Computed values

compound & symmetry & method & remark & calculated least direct gap [eV] \\
\hline
K$_3$TmY$_2$S$_6$ & C2/m, #12 & HSE06 & 4f levels left out & 3.72 \\